Calculated properties

| Formula | Space group | Case | Theory | Remark | Result |
|---|---|---|---|---|---|
| tetragonal Ca₂Rh₄GaSn₃ | P-4m2 | - | r2SCAN | - | formation energy from the elements -0.7 eV per atom |
| tetragonal La₂Ni₃ZnSi₄ | P-4m2 | - | r2SCAN | - | ε″ (interband, 3 eV) 13; ε″ (interband, 5 eV) 12 |
| monoclinic Ag₂HgSnTe₂S₂ | C2 | - | r2SCAN+rVV10 shifted to the HSE06 gap | - | computed absorption edge offset above Eg 0.02 eV; direct absorption onset at α = 10 μm⁻¹ 1.72 eV; direct optical absorption coefficient α at λ = 589 nm 17 per μm; ideal solar cell efficiency for a 0.5 μm thick absorber with direct absorption only 20.8 % |
| trigonal HfTi₂S₄Se₂ | P-3m1 | - | rev-vdW-DF2 | - | reflectivity R(λ = 589 nm) 37.32 %; optical constant n at 589 nm 3.238; extinction coefficient at 589 nm 1.644; optical constant n at 193 nm 1.556; extinction coefficient at 193 nm 1.568 |
| monoclinic LiSrInO₃ | P2₁/m | - | r2SCAN | - | energy separation ΔE to the next valence band 0.01 eV |
| monoclinic GeOF₂ | C2/m | - | r2SCAN+rVV10 | - | electron density-of-states effective mass 0.54 m₀; effective DOS Nc (T = 300 K) 1e+19 per cm³; energy separation to the next conduction band 1.37 eV; effective mass of holes 7.9 m₀; hole DOS mass mdh 14 m₀; NV (300 K) 1.3e+21 per cm³ |
| hexagonal Y₅Pt₃ | P6₃/mcm | - | r2SCAN | - | real part of the dielectric constant at a wavelength of 633 nm -6.0; imaginary part of the dielectric constant at a wavelength of 633 nm 19 |
| monoclinic La₃Au₃Zn₈ | C2/m | - | r2SCAN | - | color coordinate L* 83; CIE a* -1; colour coordinate b* 2; CIE 1976 a,b chroma 2 |
| monoclinic YIn₃S₆ | P2₁/m | interstitial indium | r2SCAN with HSE06 band edges | further charges may be stable | unpaired electron number in the q = +3 state 0.00; unpaired electron number in the q = +2 state 1; unpaired electron number in the q = +1 state 0.00 |
| rhombohedral CaBi₂ZrO₆ | R3 | - | r2SCAN | - | incompressibility 67 GPa |
| t-zirconia | - | ruthenium substituting for zirconium | r2SCAN with HSE06 band edges | further charges may be stable | zero-phonon line energy E_ZPL for capture of a hole by the defect with charge -1 3.17 eV; relaxation energy E_rel (hole capture, initial charge -1) 1.12 eV; mean phonon energy ħω for hole capture at q = -1 63 meV; lower limit on the Huang–Rhys factor for hole capture by a center of charge -1 17.6; classical hole capture barrier (q = -1) 0.94 eV; peak emission energy Eem for hole capture at charge -1 (if radiative) 2.05 eV |
| Zr3Pd4As4 | Pm | holes | HSE06+SOC | - | Seebeck coefficient α for a doping density of 1e+18/cm³ at 300 K -3 μV/K; Seebeck coefficient α for a doping density of 1e+19/cm³ at 300 K -3 μV/K; Seebeck coefficient α for a doping density of 1e+20/cm³ at 300 K -2 μV/K; Seebeck coefficient α for a doping density of 1e+21/cm³ at 300 K 21 μV/K |